DFT results

When K$_{2}$Sn$_{3}$Te$_{5}$ (C2/m) is calculated with SevenNet-l3i5+D3(BJ) (machine-learned potential), the unit cell volume is 700.2 Å³ and the number of atoms in the cell is 20.